Computed values

According to r²SCAN+rVV10 shifted to the HSE06 gap, Na2NpSbTe4 (P2/m) has a refractive index at 589 nm normal to the ab plane of 3.28, a refractive index along the a axis at 589 nm of 3.88 and a n (E ∥ b, λ = 589 nm) of 4.13.
At the rev-vdW-DF2 level, KRhSe2 (No. 160) ((0001) biaxial strain, ε = +1.5%) (remark: without LO-TO splitting) shows a highest phonon wavenumber at q = 0 (without LO–TO splitting) of 220 cm-1.
According to r2SCAN, the bixbyite Ga2O3 (111) surface has a surface ionization potential of 7.19 eV.
At the r2SCAN level, CsNa(NO3)2 (No. 15) shows a Cs-site V_zz of -2.93 ×10²¹ V/m², a quadrupole asymmetry parameter for cesium of 0.77, a modulus of the cesium nuclear quadrupole coupling e²Qq/h of 0.243 MHz, a position of the highest-frequency peak in the cesium NQR spectrum of 0.049 MHz, a Na-site V_zz of -0.21 ×10²¹ V/m² and a quadrupole asymmetry parameter for sodium of 0.25.
At the SCAN+rVV10 level, RbLiPtF6 (No. 163) (remark: doubtful) shows an electron effective mass m* of 6.68 m₀.
At the r2SCAN level, Ti3RhPdIn3 (No. 174) shows a bulk modulus K of 124 GPa.
At the r2SCAN level, interstitial Cu (Cu_{i}) diffusion in bixbyite In2O3 (No. 206) (charge state +1) shows a 3D migration barrier of 0.41 eV.
At the PBEsol level, Sr2Mg2ZnAu3In4 (No. 8) shows a volume of 23.5 Å^3/atom.